monoclinic CuPS2 (C2/c) by r2SCAN+rVV10 => magnetic moment 0.00 μB per formula unit
SrMn2F6 (P-31m) by GGA-PBEsol => magnetic moment 10.00 μB per formula unit